Formula & Symmetry & Theory & Result \\
\hline
Fe5Al4Si & C2/m & DFT (r2SCAN) & conventional cell volume 237.6 Å³; number of formula units Z 2 \\
In$_4$CdSb$_4$S & R3m & r2SCAN+rVV10 & unit cell volume (hexagonal axes, 30 atoms) 988.5 Å³; volume per atom 32.95 Å³ \\
B$_4$AsP$_3$ & I$\bar{4}$2m & DFT (r2SCAN) & unit-cell volume (16 atoms) 194.2 Å³ \\
MnNiAgO$_4$ & Imma & PBE+U & volume of the unit cell (28 atoms) 324.8 Å³ \\